Computed values

## PtTi$_3$N$_2$(10-10) surface in P6$_3$/mmc
r2SCAN results
energy of oxygen adsorption with the regularized-restored SCAN (r²SCAN) functional: -2.019 eV